Computed values

| Formula | Space group | Theory | net spin magnetization [T] |
|---|---|---|---|
| Fe4Ni5 | I4/mmm | r2SCAN+SOC | 1.81 |
| HfCo₄Pd intermetallic | F-43m | r2SCAN+SOC | 0.95 |
| Ti₄MoCo₃ intermetallic | P4/mmm | r2SCAN+SOC | 0.21 |
| VMnNi₁₄ intermetallic | P4/mmm | r2SCAN+SOC | 0.73 |